AgZn₂GaSe₄ (I-4, tetragonal) was studied in r2SCAN, where its Fröhlich electron–LO-phonon coupling constant α for the conduction band equals 0.29, its binding energy of the large electron polaron equals 8.5 meV, its hole Fröhlich coupling constant α equals 0.67, its large hole polaron binding energy equals 19.6 meV, its average energy of the polar LO modes equals 29 meV and its ε∞ (polaron model input) equals 7.21.